HSE run on Mg-Ti-Ir-Al compound MgTiIrAl (No. 216), interstitial H atom (H_i) finished: transition level ε(+/0) measured from the VBM = 1.17 eV, transition level ε(+/0) measured down from the CBM = 0.45 eV
DD-RSH-CAM run on Sc2In4O9 (P-3c1), O vacancy, site 12g at 0.04 0.36 0.92 (remark: further charges may be stable) finished: transition level ε(2+/+) measured from the VBM = 3.51 eV, transition level ε(2+/+) measured down from the CBM = 1.54 eV, transition level ε(+/0) measured from the VBM = 3.65 eV, transition level ε(+/0) measured down from the CBM = 1.40 eV
DD-RSH-CAM run on C40 molybdenum disilicide, In at the Si position (In_Si) finished: transition level ε(0/−) measured from the VBM = 0.00 eV, transition level ε(0/−) measured down from the CBM = 0.37 eV
r²SCAN run on bixbyite In2O3 (Ia-3), Ga on In's site next to interstitial O finished: transition level ε(2+/+) measured from the VBM = -0.24 eV, transition level ε(+/0) measured from the VBM = 0.41 eV
r2SCAN with HSE06 band edges run on gallium aluminum nitride GaAl3N4 (No. 8), Si at the Ga position (Si_Ga) finished: transition level ε(+/0) measured from the VBM = 4.84 eV, transition level ε(+/0) measured down from the CBM = 0.05 eV
HSE run on Ba2GaGeN (No. 11), B at the Ge position (B_Ge) finished: transition level ε(0/−) measured from the VBM = 0.37 eV, transition level ε(0/−) measured down from the CBM = 0.01 eV
r2SCAN with HSE06 band edges run on Sr2NbN3 (C2/c), Nb vacancy finished: transition level ε(3+/+) measured from the VBM = 0.96 eV, transition level ε(3+/+) measured down from the CBM = 2.40 eV, transition level ε(+/0) measured from the VBM = 1.66 eV, transition level ε(+/0) measured down from the CBM = 1.70 eV, transition level ε(0/−) measured from the VBM = 2.40 eV, transition level ε(0/−) measured down from the CBM = 0.96 eV
r2SCAN with HSE06 band edges run on barium calcium carbonate (BaCa(CO3)2) (No. 150), Ho at the Ca position (Ho_Ca) (remark: 4f levels left out) finished: transition level ε(+/−) measured from the VBM = 4.09 eV, transition level ε(+/−) measured down from the CBM = 2.00 eV
HSE run on Ba6SrZr(BO3)6 (No. 148), Ni at the Zr position (Ni_Zr) (remark: further charges may be stable) finished: transition level ε(3−/4−) measured from the VBM = 5.36 eV, transition level ε(3−/4−) measured down from the CBM = 0.52 eV
HSE run on yttrium scandium oxide Y3ScO6 (No. 206), Y self-interstitial (Y_i) (remark: further charges may be stable) finished: transition level ε(3+/2+) measured from the VBM = 3.47 eV, transition level ε(3+/2+) measured down from the CBM = 1.90 eV, transition level ε(2+/+) measured down from the CBM = 0.98 eV
HSE run on α-lead(II) oxide, F at the O position (F_O) (remark: further charges may be stable) finished: transition level ε(+/0) measured from the VBM = 1.94 eV, transition level ε(+/0) measured down from the CBM = 0.02 eV
HSE run on La3ONS2 (No. 12), P at the S position (P_S), Wyckoff site 4i, x = 0.37, y = 0, z = 0.52 finished: transition level ε(3+/2+) measured from the VBM = 0.06 eV, transition level ε(3+/2+) measured down from the CBM = 2.87 eV, transition level ε(2+/+) measured from the VBM = 0.47 eV, transition level ε(2+/+) measured down from the CBM = 2.46 eV, transition level ε(+/−) measured from the VBM = 1.29 eV, transition level ε(+/−) measured down from the CBM = 1.64 eV